Calculated properties

compound	symmetry	functional	result	experimental value
Au₄LaY	P4/mmm, No. 123	DFT (r2SCAN)	E above hull 44 meV/atom; cohesive energy Ec 4.48 eV atom⁻¹; N(EF) 0.45 per eV per atom; unrenormalized Sommerfeld coefficient γ0 6.42 mJ/(mol K²); theoretical density 12.57 g cm⁻³; formation enthalpy with spin-orbit coupling -0.857 eV atom⁻¹	-
Ti2Ni9Sb	P4/mmm	DFT (r2SCAN)	E above hull 19 meV/atom; cohesive energy Ec 4.82 eV atom⁻¹; N(EF) 0.38 per eV per atom; unrenormalized Sommerfeld coefficient γ0 10.7 mJ/(mol K²); theoretical density 8.75 g cm⁻³; formation enthalpy with spin-orbit coupling -0.332 eV atom⁻¹	-
NiTa₂Te₆	C2/m, No. 12	r2SCAN+rVV10	E above hull 57 meV/atom; cohesive energy Ec 4.39 eV atom⁻¹; N(EF) 0.28 per eV per atom; unrenormalized Sommerfeld coefficient γ0 6.03 mJ/(mol K²); theoretical density 8.07 g cm⁻³; formation enthalpy with spin-orbit coupling -0.314 eV atom⁻¹	-
F₄In₂Np	P1̄, No. 2	r2SCAN+rVV10	E above hull 279 meV/atom; cohesive energy Ec 4.64 eV atom⁻¹; N(EF) 0.40 per eV per atom; unrenormalized Sommerfeld coefficient γ0 6.58 mJ/(mol K²); theoretical density 5.18 g cm⁻³; formation enthalpy with spin-orbit coupling -2.644 eV atom⁻¹	-
Mo₂C (molybdenum hemicarbide)	P3̄1m, No. 162	DFT (r2SCAN)	E above hull 19 meV/atom; cohesive energy Ec 6.41 eV atom⁻¹; N(EF) 0.64 per eV per atom; unrenormalized Sommerfeld coefficient γ0 4.53 mJ/(mol K²); theoretical density 9.07 g cm⁻³	Mo2C (α-Mo2C, orthorhombic, carbon ordered, Pbcn): Sommerfeld coefficient 6.81 mJ/(mol K²); Mo2C (β, P63/mmc): density 9.2 g/cm³ (theoretical density); Mo2C (β, hexagonal, P63/mmc): cohesive energy 7.18 eV per atom (atomization energy from thermochemical data at 298 K)
Ag₂Pt₂Sr₅	Cmce, No. 64	DFT (r2SCAN)	E above hull 38 meV/atom; cohesive energy Ec 3.44 eV atom⁻¹; N(EF) 0.46 per eV per atom; unrenormalized Sommerfeld coefficient γ0 9.81 mJ/(mol K²); theoretical density 6.31 g cm⁻³; formation enthalpy with spin-orbit coupling -0.512 eV atom⁻¹	-
RuYZn	Pnma, No. 62	DFT (r2SCAN)	E above hull 67 meV/atom; cohesive energy Ec 4.28 eV atom⁻¹; N(EF) 0.55 per eV per atom; unrenormalized Sommerfeld coefficient γ0 3.87 mJ/(mol K²); theoretical density 7.61 g cm⁻³	-
VGe	Cmcm	DFT (r2SCAN)	E above hull 95 meV/atom; cohesive energy Ec 4.52 eV atom⁻¹; N(EF) 0.42 per eV per atom; unrenormalized Sommerfeld coefficient γ0 1.96 mJ/(mol K²); theoretical density 6.95 g cm⁻³	-
Ag₂Ca₃Sn	P3̄m1, No. 164	DFT (r2SCAN)	E above hull 38 meV/atom; cohesive energy Ec 3.03 eV atom⁻¹; N(EF) 0.30 per eV per atom; unrenormalized Sommerfeld coefficient γ0 4.20 mJ/(mol K²); theoretical density 4.84 g cm⁻³; formation enthalpy with spin-orbit coupling -0.485 eV atom⁻¹	-
CuGaMgNi	F4̄3m, No. 216	DFT (r2SCAN)	E above hull 84 meV/atom; cohesive energy Ec 3.49 eV atom⁻¹; N(EF) 0.36 per eV per atom; unrenormalized Sommerfeld coefficient γ0 3.40 mJ/(mol K²); theoretical density 6.86 g cm⁻³	-
Ni3CrTe4	P-43m	DFT (r2SCAN)	E above hull 100 meV/atom; cohesive energy Ec 3.48 eV atom⁻¹; N(EF) 0.66 per eV per atom; unrenormalized Sommerfeld coefficient γ0 12.48 mJ/(mol K²); theoretical density 6.74 g cm⁻³; formation enthalpy with spin-orbit coupling -0.160 eV atom⁻¹	-
Co₄Se₈Zn	F4̄3m, No. 216	DFT (r2SCAN)	E above hull 49 meV/atom; cohesive energy Ec 3.49 eV atom⁻¹; N(EF) 0.69 per eV per atom; unrenormalized Sommerfeld coefficient γ0 21.2 mJ/(mol K²); theoretical density 6.22 g cm⁻³	-